First-principles data

AgInTe1.25Se0.75 (I-42d), random alloy / r2SCAN+rVV10 / heat of formation -0.4 eV atom⁻¹
As3Te2 (R-3m) / vdW-DF3-opt2 / heat of formation 0.0 eV atom⁻¹
LiSH (No. 40) / r2SCAN / heat of formation -0.9 eV atom⁻¹; vs expt.: LiSH (phase not stated): formation enthalpy = -254.4 kJ/mol
BeMgGe$_{2}$As$_{4}$ (No. 121) / r2SCAN+SOC / heat of formation -0.3 eV atom⁻¹